DFT results

## Au3TaSe4 (P-43m)
r2SCAN+rVV10 results
unit-cell volume: 217.3 Å³
number of atoms in the cell: 8

## InP (indium phosphide) (P-6m2, No. 187)
GFN1-xTB (tight binding) results
unit-cell volume (2 atoms): 41.58 Å³